{"compound": "D019 Mn3Ga", "space_group": "P63/mmc", "method": "r2SCAN meta-GGA", "unit-cell volume (Z = 2) [Å³]": 116.2}
{"compound": "trigonal titanium dioxide", "space_group": "P3221", "method": "SevenNet-l3i5+D3(BJ) (machine-learned potential)", "unit-cell volume [Å³]": 152.5, "number of atoms in the cell": 9}
{"compound": "trigonal TiTa5C6", "space_group": "P-3m1", "method": "PET-OMAD-S (machine-learned potential)", "unit-cell volume [Å³]": 129.3, "number of formula units Z": 1}
{"compound": "LiCa2NTe", "space_group": "P4/mmm", "method": "PET-OMAD-S (machine-learned potential)", "unit-cell volume [Å³]": 98.12, "number of atoms in the cell": 5}
{"compound": "tetragonal ordered Cd0.5Zn0.5S", "space_group": "P-4m2", "method": "PET-OMat-S (machine-learned potential)", "unit-cell volume (8 atoms) [Å³]": 184.2}
{"compound": "Ba3SrCa2Pd3Ag3", "space_group": "C2", "method": "PET-OMat-S (machine-learned potential)", "unit-cell volume [Å³]": 737.0, "number of formula units Z": 2}
{"compound": "monoclinic AuPS2", "space_group": "Pm", "method": "rev-vdW-DF2", "unit-cell volume (4 atoms) [Å³]": 88.78}
{"compound": "orthorhombic LiHg2S2I", "space_group": "Cmc21", "method": "r2SCAN meta-GGA", "unit-cell volume (Z = 4) [Å³]": 667.0}